First-principles data

Within SCAN+rVV10, Ti2V2C3 [R3m] is found to have a computed Eg of 0.00 eV.